Calculated properties

The (011) surface of CaYCuSe3 in Cmcm was studied in r²SCAN, where its valence band maximum below the vacuum level equals 4.9 eV.
Within r²SCAN, Sc6Ni2Te in #71 is found to have a DOS at E_F with SOC of 0.66 per eV per atom.
Within r²SCAN, Mg5Ag4Sn in P4/mmm is found to have a 4d-projected electron count per Ag site in the occupied bands of 9.9, an Ag 4d-band center vs. E_F (occupied states) of -5.41 eV, a 5s-projected electron count per Sn site in the occupied bands of 1.8, a Sn 5s-band center vs. E_F (occupied states) of -7.24 eV, a 5p-projected electron count per Sn site in the occupied bands of 3.5 and a Sn 5p-band center vs. E_F (occupied states) of -3.11 eV.
Ca2MgAu3Al4 in #115 was studied in r²SCAN, where its density of states N(E) averaged over approximately E_F ± 0.4 eV equals 0.464 states/eV per atom.
Ta2RhPt in Cmmm was studied in r²SCAN, where its free-carrier plasma energy without interband screening equals 6.90 eV, its unscreened plasma energy (minimum over polarisation directions) equals 6.85 eV, its lowest volume plasmon energy E_p equals 14.20 eV, its solar energy absorption of an opaque layer equals 37 %, its visible light transmittance of a 10 nm film equals 14 % and its spectral width of the indefinite-permittivity range equals 0.00 eV.
NaLaNb2O7 in #119 was studied in r²SCAN, where its magnitude of the La quadrupole coupling constant equals 19.2 MHz, its max. NQR freq. (La) equals 4.11 MHz, its V_zz(Nb) equals -4.55 ×10²¹ V/m², its electric field gradient asymmetry η at the niobium nucleus equals 0.02, its magnitude of the Nb quadrupole coupling constant equals 35.2 MHz and its max. NQR freq. (Nb) equals 5.87 MHz.
Within MS-B86bl, HfAuCu4 in #216 (at a pressure of 8 GPa) is found to have a volume per atom of 13 Å³/atom.
Within HSE06, Zr2MgAl in #65 is found to have a density of states N(E) averaged over approximately E_F ± 0.2 eV of 0.552 states/eV per atom.
Within r2SCAN+rVV10 with HSE06 band edges, Ge vacancy in Cs2RbGe2Br7 in C2/m (in equilibrium with the phases into which the crystal would decompose) (remark: further charges may be stable) is found to have a ΔE_f(q = -1) with the Fermi energy at the VBM of 0.82 eV and a ΔE_f(q = -2) with the Fermi energy at the VBM of 1.20 eV.
Ba2Ga5Sn3 in P-4m2 was studied in r²SCAN, where its volume-normalized absorption cross section of a small nanosphere in water (400–700 nm) equals 11 μm²/μm³ and its volume-normalized absorption cross section of a small nanosphere in water (700–1350 nm) equals 4.4 μm²/μm³.
Within r2SCAN+rVV10 shifted to the HSE06 gap, Rb2Er2ZrS6 in #12 is found to have a n_∞ of 2.23, a clamped-ion dielectric permittivity ε(∞) of 4.98, a RI at 589 nm of 2.37, a long-wavelength birefringence of 0.162, a birefringence at 589 nm of 0.222 and a V-number of 11.
Within HSE06, Al3Sn(BO3)4 in #155 is found to have a clamped-ion dielectric permittivity ε(∞) of 3.87, a n of 1.97, a birefringence Δn of 0.099, a reflectance in the transparent region below the gap of 0.106 and an electronic polarisability of 20.9 Å³ per formula unit.
Substitutional tungsten on the cobalt site in PdCoO2 delafossite (x_W = 25%) was studied in PBEsol, where its density of states N(E) averaged over approximately E_F ± 0.4 eV equals 0.626 states/eV per atom.
Within HSE06, the (101) surface of anti-Ruddlesden–Popper Ba4As2O in I4/mmm (ending in half a plane of BaO over Ba, from the bulk band edges) is found to have a valence band maximum below the vacuum level of 2.3 eV.
Ti3Mo2Ga in #65 was studied in r²SCAN, where its L* (CIELAB colour) equals 81, its a* (CIELAB colour) equals 0.00, its b* coordinate in CIELAB colour space equals 5 and its CIELAB chroma equals 5.
Within r2SCAN with HSE06 band edges, an aluminum-on-magnesium antisite defect in MgAl2O4 spinel (in the growth regime where the defect forms most readily) (remark: further charges may be stable) is found to have a ΔE_f(q = +1) with the Fermi energy at the VBM of -5.08 eV and a ΔE_f(q = 0) with the Fermi energy at the VBM of 2.01 eV.
Within r²SCAN, Ag6Zn3Al in #11 is found to have a plasma energy of 7.17 eV, a square root of the mean-square Fermi velocity of 11.3 ×10⁵ m/s, an interconnect figure of merit ρλ of 11.4 ×10⁻¹⁶ Ω m², a minimum plasma frequency of 6.02 eV, a maximum Drude plasma frequency of 8.35 eV and a best-axis ρλ of 8.65 ×10⁻¹⁶ Ω m².
Within HSE06 with spin–orbit coupling, free carriers (electrons) in ordered CaTe0.8Se0.2 in #71 is found to have a thermopower at 300 K for a doping level of 1e+18 cm⁻³ of -480 μV/K, a thermopower at 300 K for a doping level of 1e+19 cm⁻³ of -284 μV/K, a thermopower at 300 K for a doping level of 1e+20 cm⁻³ of -111 μV/K and a thermopower at 300 K for a doping level of 1e+21 cm⁻³ of -30 μV/K.
Within r2SCAN with spin–orbit coupling, free carriers (electrons) in BaSiF6 in #166 is found to have a peak relaxation-time-normalized power factor at 300 K of 3.0 ×10¹⁰ W/(m K² s), a peak relaxation-time-normalized power factor at 600 K of 8.1 ×10¹⁰ W/(m K² s) and a peak relaxation-time-normalized power factor at 900 K of 14 ×10¹⁰ W/(m K² s).
ordered Hf0.2Zr0.8C in #139 was studied in PBEsol with spin–orbit coupling, where its superconducting T_c for a Coulomb pseudopotential of 0.10 equals 0.00 K and its superconducting T_c for a Coulomb pseudopotential of 0.16 equals 0.00 K.
Ni2PtS6 in C2/m (at 300 K) was studied in r2SCAN+rVV10, where its 50% quantile of the κ_L-weighted phonon frequency distribution equals 75 cm^-1 and its 90% quantile of the κ_L-weighted phonon frequency distribution equals 156 cm^-1.
Within HSE06, KCoHfS3 in #11 is found to have a calculated smallest direct band-gap energy E_g,dir of 1.34 eV and a calculated E_g^SOC of 1.23 eV.
NbFeNi14 in #123 was studied in r²SCAN, where its d_NN(Ni–Ni) equals 2.45 Å, its nearest-neighbour bond length d(Fe–Ni) equals 2.50 Å and its nearest-neighbour bond length d(Nb–Ni) equals 2.50 Å.
Within PBEsol, Li2BaSiSe4 in #121 is found to have a C33 of 48.99 GPa, a C44 of 18.38 GPa, a Poisson's ratio from the Hill-averaged bulk and shear moduli of 0.281, a longitudinal sound velocity v_l (polycrystalline) of 3.896 km/s, a v_t (polycrystal) of 2.149 km/s and a Debye temperature from elastic wave velocities of 245.2 K.
Within r2SCAN+rVV10 with HSE06 band edges, substitutional nitrogen on the selenium site in Mg3Te2Se in #9 (remark: further charges may be stable) is found to have a (-/0) defect level above the top of the valence band of 0.67 eV and a (-/0) defect level below the bottom of the conduction band of 2.53 eV.
Within r²SCAN, SrPb(CN2)Cl2 in #8 is found to have a nearest-neighbour bond length d(C–N) of 1.23 Å, a nearest-neighbour bond length d(Pb–N) of 2.51 Å, a nearest-neighbour bond length d(Sr–N) of 2.65 Å and a nearest-neighbour bond length d(Sr–Cl) of 2.96 Å.
Within r²SCAN, K2URuO6 in #225 is found to have a Ru spin moment magnitude (with SOC) of 1.07 μ_B.
Na2GeClBr3 in #71 was studied in PBEsol, where its volume per atom equals 30 Å³/atom.
Within r²SCAN, RhSnSbO6 in #102 is found to have a bulk modulus K of 223 GPa.
P-type conduction in pyrite-type SiAs2 in #205 was studied in HSE06 with spin–orbit coupling, where its thermopower at 300 K for a doping level of 1e+18 cm⁻³ equals 6 μV/K, its thermopower at 300 K for a doping level of 1e+19 cm⁻³ equals 6 μV/K, its thermopower at 300 K for a doping level of 1e+20 cm⁻³ equals 6 μV/K and its thermopower at 300 K for a doping level of 1e+21 cm⁻³ equals 3 μV/K.
Within r2SCAN with HSE06 band edges, O on F's site in SrCaNF in R3m (remark: further charges may be stable) is found to have a spectral width of the emission at T = 300 K (e⁻ capture, initial q = 0) of 0.43 eV.
Ba3TiSn2O9 in #164 was studied in r²SCAN, where its electron band mass equals 0.49 m0.